Simulation summary

| Formula | Space group | Theory | m(Cr) [μ_B] |
|---|---|---|---|
| Li6CrH8 | Fm-3m, #225 | DFT-r2SCAN | 2.62 |